Crystal  Symmetry  Theory  Equilibrium volume predicted by a machine-learned interatomic potential [Å^3/atom]  ML-potential energy of formation for structures optimised with the same potential [eV per atom]  Machine-learned force field energy above the hull of competing phases at MLFF-optimised geometries [meV atom⁻¹]
C3O4Ti6  #12  the learned potential PET-MAD, at its own relaxed structure and not DFT's  10.31  -2.188  -9
Mg3Ni3Sb2  #166  the learned potential PET-OMATPES, at its own relaxed structure and not DFT's  17.62  -0.169  205